KNaAl2Te2S2 (C2/c) by r²SCAN+rVV10 → conventional cell volume 1855 Å³, number of formula units Z 8